| crystal | space group | system | method | formation energy [eV per atom] |
|---|---|---|---|---|
| Ti₄Ga₂GeC | P3̄m1 | 1 + 1 superlattice | DFT-PBEsol | -0.59 |